Computed values

| crystal | space group | theory | result |
|---|---|---|---|
| SrZrNi2Sb2 | R3m | LDA | volume of the unit cell (hexagonal axes) 371.4 Å³; number of formula units Z 3; volume per atom 20.63 Å³ |
| HfMoNi6 | P-6m2 | MS1 | cell volume V (Z = 1) 95.13 Å³; volume per atom 11.89 Å³ |
| Ta4C2Se3S | Pm | r²SCAN+D3(BJ) | cell volume 169.4 Å³; number of atoms in the cell 10 |
| CaAl2P2 | P6_3/mmc | HSE06 | unit-cell volume (Z = 2) 213.1 Å³ |